DFT results

- GdLu7Mo12O48 in #1: r2SCAN meta-GGA conventional cell volume (Z = 1) 1099 Å³